Calculated properties

G0W0 from r2SCAN run on B3 beryllium telluride finished: theoretical minimum direct gap minus fundamental gap from G0W0, excluding exciton binding = 1.84 eV